Computed values

TaMoCO (space group P3m1) by GGA-PBEsol -> unit cell volume (Z = 1) 42.82 Å³
C7 Hf8 N8 Ti8 (space group R$\bar{3}$m) by GGA-PBEsol -> unit cell volume (hexagonal axes, 93 atoms) 1032 Å³
Mg2 S2 Te3 Zn3 (space group R3m) by HSE -> unit cell volume (hexagonal axes) 800.0 Å³, number of formula units Z 3
Mo2 Nb3 Ta1 (space group P$\bar{3}$m1) by PET-OMat-S (machine-learned potential) -> cell volume 104.1 Å³, number of formula units Z 1, volume per atom 17.35 Å³
Ag16 Fe1 Hg8 S24 Se8 Sn7 (space group Cm) by r2SCAN+rVV10 -> unit cell volume 3164 Å³, number of formula units Z 2
Ni6 Ti5 Zr1 (space group Cmmm) by r²SCAN -> volume of the conventional unit cell (24 atoms) 334.6 Å³
Cd1 Pb1 Te2 (space group R3m) by GGA-PBEsol -> volume of the conventional unit cell (hexagonal axes) 475.8 Å³, number of atoms in the cell 12, volume per atom 39.65 Å³
Mo4 O15 Y2 (space group P2$_{1}$/c) by r2SCAN+D4 -> unit cell volume (Z = 2) 659.4 Å³